compound & space group & functional & result \\
\hline
A15 Ti$_{3}$Ir & - & DFT-r2SCAN & 3d orbital population per Ti atom (occupied states) 2.9; centre of gravity of the occupied Ti 3d states with respect to the Fermi energy -1.42 eV; 5d orbital population per Ir atom (occupied states) 7.9; centre of gravity of the occupied Ir 5d states with respect to the Fermi energy -3.12 eV \\
Na$_{2}$Ca$_{4}$ZrNbSi$_{4}$O$_{17}$F & #4 & DFT-r2SCAN & 2p orbital population per O atom (occupied states) 5.2; barycentre of the filled part of the O 2p band referenced to the valence band edge E$_{v}$ -2.19 eV; 2p orbital population per F atom (occupied states) 5.8; barycentre of the filled part of the F 2p band referenced to the valence band edge E$_{v}$ -2.97 eV \\
Y$_{3}$Co$_{4}$Ga$_{2}$ & #12 & DFT-r2SCAN & 4p orbital population per Ga atom (occupied states) 2.7; centre of gravity of the occupied Ga 4p states with respect to the Fermi energy -2.82 eV \\
Ni6SnS2 & I4mm & DFT-r2SCAN & 3d orbital population per Ni atom (occupied states) 8.9; centre of gravity of the occupied Ni 3d states with respect to the Fermi energy -2.07 eV; 5s orbital population per Sn atom (occupied states) 1.4; centre of gravity of the occupied Sn 5s states with respect to the Fermi energy -9.09 eV; 5p orbital population per Sn atom (occupied states) 3.1; centre of gravity of the occupied Sn 5p states with respect to the Fermi energy -4.81 eV \\
V6WMo5 & Immm & DFT-r2SCAN & 3d orbital population per V atom (occupied states) 3.9; centre of gravity of the occupied V 3d states with respect to the Fermi energy -1.60 eV; 5d orbital population per W atom (occupied states) 5.0; centre of gravity of the occupied W 5d states with respect to the Fermi energy -2.19 eV; 4d orbital population per Mo atom (occupied states) 5.4; centre of gravity of the occupied Mo 4d states with respect to the Fermi energy -2.14 eV \\
CaCrCoP$_{2}$ & #119 & DFT-r2SCAN & 3d orbital population per Cr atom (occupied states) 5.3; centre of gravity of the occupied Cr 3d states with respect to the Fermi energy -2.50 eV; 3d orbital population per Co atom (occupied states) 8.0; centre of gravity of the occupied Co 3d states with respect to the Fermi energy -2.01 eV; 3p orbital population per P atom (occupied states) 4.0; centre of gravity of the occupied P 3p states with respect to the Fermi energy -4.28 eV \\
VRh2Cu & P4/mmm & DFT-r2SCAN & 3d orbital population per V atom (occupied states) 3.8; centre of gravity of the occupied V 3d states with respect to the Fermi energy -2.66 eV; 4d orbital population per Rh atom (occupied states) 8.3; centre of gravity of the occupied Rh 4d states with respect to the Fermi energy -3.03 eV; 3d orbital population per Cu atom (occupied states) 9.7; centre of gravity of the occupied Cu 3d states with respect to the Fermi energy -3.02 eV \\
Na$_{3}$NpSn$_{2}$Te$_{6}$ & #12 & r2SCAN+rVV10 & 5s orbital population per Te atom (occupied states) 1.7; centre of gravity of the occupied Te 5s states with respect to the Fermi energy -10.72 eV; 5p orbital population per Te atom (occupied states) 4.6; centre of gravity of the occupied Te 5p states with respect to the Fermi energy -2.11 eV \\
K$_{2}$SrCdBiSb & #26 & r2SCAN+rVV10 & 6p orbital population per Bi atom (occupied states) 4.8; barycentre of the filled part of the Bi 6p band referenced to the valence band edge E$_{v}$ -1.35 eV; 5s orbital population per Sb atom (occupied states) 1.8; barycentre of the filled part of the Sb 5s band referenced to the valence band edge E$_{v}$ -8.50 eV; 5p orbital population per Sb atom (occupied states) 4.7; barycentre of the filled part of the Sb 5p band referenced to the valence band edge E$_{v}$ -1.44 eV \\
V$_{3}$Pd$_{6}$Pt$_{2}$ & #2 & DFT-r2SCAN & 3d orbital population per V atom (occupied states) 3.7; centre of gravity of the occupied V 3d states with respect to the Fermi energy -1.87 eV; 4d orbital population per Pd atom (occupied states) 9.3; centre of gravity of the occupied Pd 4d states with respect to the Fermi energy -3.18 eV; 5d orbital population per Pt atom (occupied states) 9.0; centre of gravity of the occupied Pt 5d states with respect to the Fermi energy -3.61 eV \\
YIr$_{2}$Sn$_{2}$ & #129 & DFT-r2SCAN & 5p orbital population per Sn atom (occupied states) 2.7; centre of gravity of the occupied Sn 5p states with respect to the Fermi energy -3.77 eV \\
NH$_{4}$TiOF$_{3}$ & #28 & r2SCAN+rVV10 & 2p orbital population per N atom (occupied states) 4.2; barycentre of the filled part of the N 2p band referenced to the valence band edge E$_{v}$ -6.79 eV; 1s orbital population per H atom (occupied states) 0.4; barycentre of the filled part of the H 1s band referenced to the valence band edge E$_{v}$ -6.82 eV; 3d orbital population per Ti atom (occupied states) 1.8; barycentre of the filled part of the Ti 3d band referenced to the valence band edge E$_{v}$ -3.16 eV \\
Hf$_{3}$Ni$_{3}$As$_{4}$ & #220 & DFT-r2SCAN & 5d orbital population per Hf atom (occupied states) 3.0; barycentre of the filled part of the Hf 5d band referenced to the valence band edge E$_{v}$ -2.90 eV; 3d orbital population per Ni atom (occupied states) 8.9; barycentre of the filled part of the Ni 3d band referenced to the valence band edge E$_{v}$ -2.29 eV; 4s orbital population per As atom (occupied states) 1.6; barycentre of the filled part of the As 4s band referenced to the valence band edge E$_{v}$ -11.44 eV \\
Al₂GaAuYb & I4mm & DFT-r2SCAN & 5d orbital population per Yb atom (occupied states) 1.8; centre of gravity of the occupied Yb 5d states with respect to the Fermi energy -3.50 eV; 4f orbital population per Yb atom (occupied states) 13.7; centre of gravity of the occupied Yb 4f states with respect to the Fermi energy -0.29 eV; 5d orbital population per Au atom (occupied states) 9.5; centre of gravity of the occupied Au 5d states with respect to the Fermi energy -5.80 eV \\
DyHoNBr$_{3}$ & #12 & r2SCAN+rVV10 & 5d orbital population per Dy atom (occupied states) 1.5; barycentre of the filled part of the Dy 5d band referenced to the valence band edge E$_{v}$ -2.32 eV; 5d orbital population per Ho atom (occupied states) 1.6; barycentre of the filled part of the Ho 5d band referenced to the valence band edge E$_{v}$ -2.41 eV; 2p orbital population per N atom (occupied states) 4.1; barycentre of the filled part of the N 2p band referenced to the valence band edge E$_{v}$ -1.08 eV \\
CaMn$_{2}$PuO$_{6}$ & #8 & r2SCAN+U & 3d orbital population per Mn atom (occupied states) 4.9; centre of gravity of the occupied Mn 3d states with respect to the Fermi energy -4.62 eV; 6d orbital population per Pu atom (occupied states) 1.3; centre of gravity of the occupied Pu 6d states with respect to the Fermi energy -4.85 eV; 5f orbital population per Pu atom (occupied states) 5.0; centre of gravity of the occupied Pu 5f states with respect to the Fermi energy -2.09 eV \\
SnGe4Te5 & Immm & r2SCAN+rVV10 & 5s orbital population per Sn atom (occupied states) 1.8; centre of gravity of the occupied Sn 5s states with respect to the Fermi energy -6.61 eV; 5p orbital population per Sn atom (occupied states) 2.0; 4s orbital population per Ge atom (occupied states) 1.9; centre of gravity of the occupied Ge 4s states with respect to the Fermi energy -7.86 eV; 4p orbital population per Ge atom (occupied states) 2.2 \\
VPt$_{6}$Zn & #123 & DFT-r2SCAN & 3d orbital population per V atom (occupied states) 3.7; centre of gravity of the occupied V 3d states with respect to the Fermi energy -2.39 eV; 5d orbital population per Pt atom (occupied states) 9.0; centre of gravity of the occupied Pt 5d states with respect to the Fermi energy -3.67 eV; 3d orbital population per Zn atom (occupied states) 10; centre of gravity of the occupied Zn 3d states with respect to the Fermi energy -7.21 eV \\
MgIn$_{2}$Ga & #123 & DFT-r2SCAN & 4p orbital population per Ga atom (occupied states) 2.1; centre of gravity of the occupied Ga 4p states with respect to the Fermi energy -3.35 eV \\
InHf4N2S & P-6m2 & DFT-r2SCAN & 2p orbital population per N atom (occupied states) 4.0; centre of gravity of the occupied N 2p states with respect to the Fermi energy -6.22 eV; 3p orbital population per S atom (occupied states) 4.5; centre of gravity of the occupied S 3p states with respect to the Fermi energy -6.16 eV \\
C20H10ClFN2O & P-1 & r2SCAN+rVV10 & 2p orbital population per C atom (occupied states) 2.6; barycentre of the filled part of the C 2p band referenced to the valence band edge E$_{v}$ -5.23 eV; 1s orbital population per H atom (occupied states) 0.7; barycentre of the filled part of the H 1s band referenced to the valence band edge E$_{v}$ -6.08 eV; 2p orbital population per O atom (occupied states) 4.6; barycentre of the filled part of the O 2p band referenced to the valence band edge E$_{v}$ -3.84 eV \\
SrCoGa$_{3}$ & #194 & DFT-r2SCAN & 3d orbital population per Co atom (occupied states) 8.0; centre of gravity of the occupied Co 3d states with respect to the Fermi energy -2.08 eV; 4s orbital population per Ga atom (occupied states) 1.3; centre of gravity of the occupied Ga 4s states with respect to the Fermi energy -6.35 eV; 4p orbital population per Ga atom (occupied states) 2.2; centre of gravity of the occupied Ga 4p states with respect to the Fermi energy -2.88 eV \\
C11H12F2N4O3 & P21 & r2SCAN+rVV10 & 2p orbital population per C atom (occupied states) 2.4; barycentre of the filled part of the C 2p band referenced to the valence band edge E$_{v}$ -6.10 eV; 1s orbital population per H atom (occupied states) 0.6; barycentre of the filled part of the H 1s band referenced to the valence band edge E$_{v}$ -6.51 eV; 2p orbital population per O atom (occupied states) 4.6; barycentre of the filled part of the O 2p band referenced to the valence band edge E$_{v}$ -4.54 eV \\
C$_{16}$H$_{12}$F$_{6}$N$_{2}$O$_{2}$Pd & #2 & r2SCAN+rVV10 & 2p orbital population per N atom (occupied states) 3.5; barycentre of the filled part of the N 2p band referenced to the valence band edge E$_{v}$ -5.40 eV; 1s orbital population per H atom (occupied states) 0.7; barycentre of the filled part of the H 1s band referenced to the valence band edge E$_{v}$ -5.84 eV; 4d orbital population per Pd atom (occupied states) 8.6; barycentre of the filled part of the Pd 4d band referenced to the valence band edge E$_{v}$ -1.92 eV \\